Computed values

Calculations on electrons in ordered In<sub>0.125</sub>Al<sub>0.875</sub>N (Cm, monoclinic) with r2SCAN + spin-orbit coupling yield a thermopower S with 1e+18 carriers/cm³ at 600 K of -428 μV K⁻¹, a thermopower S with 1e+19 carriers/cm³ at 600 K of -235 μV K⁻¹ and a thermopower S with 1e+20 carriers/cm³ at 600 K of -83 μV K⁻¹.
Calculations on electrons in indium oxybromide (InOBr) (Pmmn, orthorhombic) with HSE06 + spin-orbit coupling yield a thermopower S with 1e+18 carriers/cm³ at 600 K of -422 μV K⁻¹, a thermopower S with 1e+19 carriers/cm³ at 600 K of -230 μV K⁻¹ and a thermopower S with 1e+20 carriers/cm³ at 600 K of -80 μV K⁻¹.
Calculations on holes in antiperovskite InNi<sub>3</sub>N with r2SCAN + spin-orbit coupling (remark: The undoped crystal's own electrons and holes change the coefficient by 10 μV/K or more up to 10²¹ per cm³ at 300 K, up to 10²¹ at 600 K and up to 10²¹ at 900 K, and the second set's often at heavier doping and lower temperature too. Those values hang on the overlap, and on giving electrons and holes the same relaxation time. r2SCAN can close a real gap. HSE06 gives these bands no gap) yield a thermopower S with 1e+18 carriers/cm³ at 600 K of 13 μV K⁻¹, a thermopower S with 1e+19 carriers/cm³ at 600 K of 13 μV K⁻¹, a thermopower S with 1e+20 carriers/cm³ at 600 K of 13 μV K⁻¹ and a thermopower S with 1e+21 carriers/cm³ at 600 K of 15 μV K⁻¹.
Calculations on holes in Mg<sub>2</sub>SrN<sub>2</sub> (P-3m1, trigonal) with HSE06 + spin-orbit coupling yield a thermopower S with 1e+18 carriers/cm³ at 600 K of 768 μV K⁻¹, a thermopower S with 1e+19 carriers/cm³ at 600 K of 570 μV K⁻¹, a thermopower S with 1e+20 carriers/cm³ at 600 K of 373 μV K⁻¹ and a thermopower S with 1e+21 carriers/cm³ at 600 K of 189 μV K⁻¹.
Calculations on electrons in Bi<sub>4</sub>GeTe<sub>6</sub>S (P-3m1, trigonal) with r2SCAN + spin-orbit coupling (remark: The undoped crystal's own electrons and holes change the coefficient by 10 μV/K or more up to 10¹⁹ per cm³ at 300 K, up to 10¹⁹ at 600 K and up to 10²⁰ at 900 K, and the second set's often at heavier doping and lower temperature too. Those values hang on the gap, and on giving electrons and holes the same relaxation time. r2SCAN can close a real gap. HSE06 gives these bands a gap of 0.06 eV) yield a thermopower S with 1e+19 carriers/cm³ at 600 K of -67 μV K⁻¹ and a thermopower S with 1e+20 carriers/cm³ at 600 K of -93 μV K⁻¹.
Calculations on holes in Ti<sub>2</sub>PbO<sub>5</sub> (Pmmn, orthorhombic) with HSE06 + spin-orbit coupling yield a thermopower S with 1e+18 carriers/cm³ at 600 K of 705 μV K⁻¹, a thermopower S with 1e+19 carriers/cm³ at 600 K of 506 μV K⁻¹, a thermopower S with 1e+20 carriers/cm³ at 600 K of 310 μV K⁻¹ and a thermopower S with 1e+21 carriers/cm³ at 600 K of 131 μV K⁻¹.
Calculations on electrons in aluminum thiophosphate (AlPS<sub>4</sub>) (P-42c, tetragonal) with r2SCAN + spin-orbit coupling yield a thermopower S with 1e+18 carriers/cm³ at 600 K of -621 μV K⁻¹, a thermopower S with 1e+19 carriers/cm³ at 600 K of -423 μV K⁻¹, a thermopower S with 1e+20 carriers/cm³ at 600 K of -232 μV K⁻¹ and a thermopower S with 1e+21 carriers/cm³ at 600 K of -80 μV K⁻¹.
With r2SCAN + spin-orbit coupling, we obtain for electrons in PdGeO4 (C2/m) a thermopower S with 1e+18 carriers/cm³ at 600 K of -714 μV K⁻¹, a thermopower S with 1e+19 carriers/cm³ at 600 K of -516 μV K⁻¹, a thermopower S with 1e+20 carriers/cm³ at 600 K of -320 μV K⁻¹ and a thermopower S with 1e+21 carriers/cm³ at 600 K of -156 μV K⁻¹.
With HSE06 + spin-orbit coupling, we obtain for electrons in SnBi<sub>12</sub>O<sub>20</sub> (I23, cubic) a thermopower S with 1e+18 carriers/cm³ at 600 K of -630 μV K⁻¹, a thermopower S with 1e+19 carriers/cm³ at 600 K of -433 μV K⁻¹, a thermopower S with 1e+20 carriers/cm³ at 600 K of -240 μV K⁻¹ and a thermopower S with 1e+21 carriers/cm³ at 600 K of -77 μV K⁻¹.
With HSE06 + spin-orbit coupling, we obtain for electrons in barium metasilicate (BaSiO<sub>3</sub>) (C2/c, monoclinic) a thermopower S with 1e+18 carriers/cm³ at 600 K of -486 μV K⁻¹, a thermopower S with 1e+19 carriers/cm³ at 600 K of -290 μV K⁻¹ and a thermopower S with 1e+20 carriers/cm³ at 600 K of -119 μV K⁻¹.
With r2SCAN + spin-orbit coupling, we obtain for holes in ErBi (Fm-3m) (remark: The undoped crystal's own electrons and holes change the coefficient by 10 μV/K or more up to 10²¹ per cm³ at 300 K, up to 10²¹ at 600 K and up to 10²¹ at 900 K, and the second set's often at heavier doping and lower temperature too. Those values, of which some even have their sign reversed, hang on the overlap, and on giving electrons and holes the same relaxation time. r2SCAN can close a real gap. In the DFT code and without spin-orbit coupling, HSE06 gives these bands no gap) a thermopower S with 1e+18 carriers/cm³ at 600 K of -12 μV K⁻¹, a thermopower S with 1e+19 carriers/cm³ at 600 K of -12 μV K⁻¹, a thermopower S with 1e+20 carriers/cm³ at 600 K of -12 μV K⁻¹ and a thermopower S with 1e+21 carriers/cm³ at 600 K of -1 μV K⁻¹.
Calculations on holes in Zn(HSeO<sub>3</sub>)<sub>2</sub>·2H<sub>2</sub>O (P2<sub>1</sub>/c, monoclinic) with r2SCAN + spin-orbit coupling (remark: The holes are so heavy that they may hop rather than move in bands, which the calculation assumes) yield a thermopower S with 1e+18 carriers/cm³ at 600 K of 834 μV K⁻¹, a thermopower S with 1e+19 carriers/cm³ at 600 K of 635 μV K⁻¹, a thermopower S with 1e+20 carriers/cm³ at 600 K of 437 μV K⁻¹ and a thermopower S with 1e+21 carriers/cm³ at 600 K of 236 μV K⁻¹.
With HSE06 + spin-orbit coupling, we obtain for electrons in indium monosulfide (InS) (R-3m, rhombohedral) a thermopower S with 1e+18 carriers/cm³ at 600 K of -369 μV K⁻¹, a thermopower S with 1e+19 carriers/cm³ at 600 K of -183 μV K⁻¹ and a thermopower S with 1e+20 carriers/cm³ at 600 K of -61 μV K⁻¹.
Calculations on electrons in LiMgN<sub>2</sub>H<sub>18</sub>B<sub>3</sub> (P6<sub>3</sub>/m, hexagonal) with r2SCAN + spin-orbit coupling yield a thermopower S with 1e+18 carriers/cm³ at 600 K of -571 μV K⁻¹, a thermopower S with 1e+19 carriers/cm³ at 600 K of -374 μV K⁻¹, a thermopower S with 1e+20 carriers/cm³ at 600 K of -193 μV K⁻¹ and a thermopower S with 1e+21 carriers/cm³ at 600 K of -82 μV K⁻¹.
With r2SCAN + spin-orbit coupling, we obtain for electrons in beta-lutetium pyrosilicate a thermopower S with 1e+18 carriers/cm³ at 600 K of -491 μV K⁻¹, a thermopower S with 1e+19 carriers/cm³ at 600 K of -295 μV K⁻¹ and a thermopower S with 1e+20 carriers/cm³ at 600 K of -122 μV K⁻¹.
With r2SCAN + spin-orbit coupling, we obtain for holes in Rh<sub>2</sub>NbYSb<sub>2</sub> (Pmn2<sub>1</sub>, orthorhombic) (remark: The undoped crystal's own electrons and holes change the coefficient by 10 μV/K or more up to 10¹⁸ per cm³ at 600 K and up to 10¹⁹ at 900 K, and the second set's often at heavier doping and lower temperature too. Those values hang on the gap, and on giving electrons and holes the same relaxation time. HSE06 gives these bands a gap of 1.07 eV) a thermopower S with 1e+18 carriers/cm³ at 600 K of 590 μV K⁻¹, a thermopower S with 1e+19 carriers/cm³ at 600 K of 408 μV K⁻¹, a thermopower S with 1e+20 carriers/cm³ at 600 K of 219 μV K⁻¹ and a thermopower S with 1e+21 carriers/cm³ at 600 K of 106 μV K⁻¹.
Calculations on electrons in C<sub>6</sub>H<sub>5</sub>NO<sub>7</sub>PbS (P-1, triclinic) with HSE06 + spin-orbit coupling (remark: The electrons are so heavy that they may hop rather than move in bands, which the calculation assumes) yield a thermopower S with 1e+18 carriers/cm³ at 600 K of -731 μV K⁻¹, a thermopower S with 1e+19 carriers/cm³ at 600 K of -532 μV K⁻¹, a thermopower S with 1e+20 carriers/cm³ at 600 K of -334 μV K⁻¹ and a thermopower S with 1e+21 carriers/cm³ at 600 K of -130 μV K⁻¹.
With HSE06 + spin-orbit coupling, we obtain for electrons in Ba<sub>2</sub>SiP<sub>2</sub> (P2<sub>1</sub>/c, monoclinic) a thermopower S with 1e+18 carriers/cm³ at 600 K of -555 μV K⁻¹, a thermopower S with 1e+19 carriers/cm³ at 600 K of -359 μV K⁻¹, a thermopower S with 1e+20 carriers/cm³ at 600 K of -177 μV K⁻¹ and a thermopower S with 1e+21 carriers/cm³ at 600 K of -56 μV K⁻¹.
With r2SCAN + spin-orbit coupling, we obtain for electrons in silver selenate (Ag<sub>2</sub>SeO<sub>4</sub>) (Fddd, orthorhombic) (remark: The undoped crystal's own electrons and holes change the coefficient by 10 μV/K or more up to 10¹⁸ per cm³ at 900 K, and the second set's often at heavier doping and lower temperature too. Those values hang on the gap, and on giving electrons and holes the same relaxation time. r2SCAN usually makes a gap too narrow. HSE06 gives these bands a gap of 2.16 eV) a thermopower S with 1e+18 carriers/cm³ at 600 K of -454 μV K⁻¹, a thermopower S with 1e+19 carriers/cm³ at 600 K of -260 μV K⁻¹ and a thermopower S with 1e+20 carriers/cm³ at 600 K of -98 μV K⁻¹.
With r2SCAN + spin-orbit coupling, we obtain for holes in BaSe3 (P-421m) (remark: The undoped crystal's own electrons and holes change the coefficient by 10 μV/K or more up to 10¹⁸ per cm³ at 900 K, and the second set's often at heavier doping and lower temperature too. Those values hang on the gap, and on giving electrons and holes the same relaxation time. r2SCAN usually makes a gap too narrow. HSE06 gives these bands a gap of 1.85 eV) a thermopower S with 1e+18 carriers/cm³ at 600 K of 764 μV K⁻¹, a thermopower S with 1e+19 carriers/cm³ at 600 K of 566 μV K⁻¹, a thermopower S with 1e+20 carriers/cm³ at 600 K of 373 μV K⁻¹ and a thermopower S with 1e+21 carriers/cm³ at 600 K of 196 μV K⁻¹.
Calculations on holes in potassium tetrafluoroaluminate (KAlF<sub>4</sub>) (P2<sub>1</sub>/m, monoclinic) with HSE06 + spin-orbit coupling (remark: The holes are so heavy that they may hop rather than move in bands, which the calculation assumes) yield a thermopower S with 1e+18 carriers/cm³ at 600 K of 840 μV K⁻¹, a thermopower S with 1e+19 carriers/cm³ at 600 K of 641 μV K⁻¹, a thermopower S with 1e+20 carriers/cm³ at 600 K of 443 μV K⁻¹ and a thermopower S with 1e+21 carriers/cm³ at 600 K of 242 μV K⁻¹.
Calculations on electrons in monoclinic ZrO2 (P21/c) with HSE06 + spin-orbit coupling yield a thermopower S with 1e+18 carriers/cm³ at 600 K of -692 μV K⁻¹, a thermopower S with 1e+19 carriers/cm³ at 600 K of -494 μV K⁻¹, a thermopower S with 1e+20 carriers/cm³ at 600 K of -299 μV K⁻¹ and a thermopower S with 1e+21 carriers/cm³ at 600 K of -126 μV K⁻¹.
Calculations on electrons in BaCa6V4O17 (R-3m) with HSE06 + spin-orbit coupling (remark: The electrons are so heavy that they may hop rather than move in bands, which the calculation assumes) yield a thermopower S with 1e+18 carriers/cm³ at 600 K of -840 μV K⁻¹, a thermopower S with 1e+19 carriers/cm³ at 600 K of -642 μV K⁻¹, a thermopower S with 1e+20 carriers/cm³ at 600 K of -443 μV K⁻¹ and a thermopower S with 1e+21 carriers/cm³ at 600 K of -241 μV K⁻¹.
Calculations on electrons in elpasolite ScKCs<sub>2</sub>Cl<sub>6</sub> with HSE06 + spin-orbit coupling yield a thermopower S with 1e+18 carriers/cm³ at 600 K of -790 μV K⁻¹, a thermopower S with 1e+19 carriers/cm³ at 600 K of -592 μV K⁻¹, a thermopower S with 1e+20 carriers/cm³ at 600 K of -393 μV K⁻¹ and a thermopower S with 1e+21 carriers/cm³ at 600 K of -193 μV K⁻¹.